Calculated properties

According to r2SCAN, In substituting for Ga (site 2 of 5) in Ga5AlAsSb5 (P3m1) (1 in 15) has an energy of substitution of 0.1 eV.
At the r2SCAN level, substitutional Zn on the Ge site (5-fold site) in Ru2Ge3 (#116) (1 in every 24 substituted) shows an energy of substitution of 1.4 eV.
At the PBEsol level, Rh substituting for Ru in Y3RuO7 (C2221) (1 in 4) (remark: not the ground state; doubtful: the cells may be in different spin or electronic states, so their differences needn't come from the stated change) shows an energy of substitution of 1.1 eV.
At the HSE06 level, substitutional K on the Sr site in tetragonal strontium titanium oxide (#140) (1 in every 8 substituted) shows an energy of substitution of 5.4 eV.
According to vdW-DF3-opt1, Sc substituting for Al (site 2 of 3) in FeAl6 (Cmcm) (1 in 24) (remark: doubtful: it includes the strain energy of another functional's geometry) has an energy of substitution of -0.6 eV.
At the HSE06 level, substitutional Bi on the S site in Rb2Pt3S4 (#69) (1 in every 16 substituted) shows an energy of substitution of 2.2 eV.
At the r²SCAN+rVV10 level, substitutional Sn on the Zr site in SrZrGeO5 (#15) (1 in every 4 substituted) shows an energy of substitution of 5.4 eV.
At the SevenNet-0 (machine-learned potential) level, substitutional P on the N site in FePdNi2N (#123) (1 in every 6 substituted) shows an energy of substitution of -0.6 eV.
At the r²SCAN+rVV10 level, Nb substituting for Hf in HfPd4Al3 (R-3m) (1 in 4) shows an energy of substitution of 1.4 eV.
At the mBEEF level, Mo substituting for Si in orthorhombic SiSe2 (Ibam) (1 in 12) (remark: doubtful: it includes the strain energy of another functional's geometry) shows an energy of substitution of 1.9 eV.
At the r²SCAN+D4 level, Hg substituting for Cd (next to 2 S and 2 Se) in Cd3ZnS3Se (Amm2) (1 in 12) (remark: doubtful: it includes the strain energy of another functional's geometry) shows an energy of substitution of 1.1 eV.
According to PET-OMAD-S (machine-learned potential), substitutional Zr on the Ta site in TaVAl6 (#123) (1 in every 4 substituted) has an energy of substitution of -0.6 eV.
According to r²SCAN+SOC, substitutional Lu on the Sc site (next to 4 Cu, 7 Ga and 4 Sc) in Sc3Cu2Ga3 (#63) (1 in every 18 substituted) (remark: doubtful: it includes the strain energy of another functional's geometry) has an energy of substitution of 0.0 eV.
At the LDA level, substitutional Cu on the Fe site in L12 Fe3Pt (#221) (1 in every 24 substituted) (remark: doubtful: it includes the strain energy of another functional's geometry) shows an energy of substitution of -0.1 eV.
According to SevenNet-0 (machine-learned potential), Se substituting for S in Ca2SCl2 (R-3m) (1 in 7) (remark: doubtful: it includes the strain energy of another functional's geometry) has an energy of substitution of 0.3 eV.
According to HSE06, substitutional Co on the Ni site (next to 2 In, 6 Ni and 3 Sb) in Ni6In2SnSb (#187) (1 in every 24 substituted) has an energy of substitution of 1.1 eV.
At the rev-vdW-DF2 level, substitutional Mo on the W site in ZrWCoSi2 (#119) (1 in every 5 substituted) (remark: doubtful: it includes the strain energy of another functional's geometry) shows an energy of substitution of -0.4 eV.
According to HSE06, substitutional vanadium on the Mo site in ordered W0.8Mo0.2 (#87) (1 in every 5 substituted) (remark: doubtful: it includes the strain energy of another functional's geometry) has an energy of substitution of -0.6 eV.
According to r²SCAN+SOC, substitutional Pd on the Pt site (9-fold site) in HfPt2NiSi4 (#6) (1 in every 8 substituted) (remark: doubtful: it includes the strain energy of another functional's geometry) has an energy of substitution of 0.4 eV.
According to PBEsol, substitutional Au on the Zn site in Cu3Zn (#194) (1 in every 6 substituted) has an energy of substitution of 0.2 eV.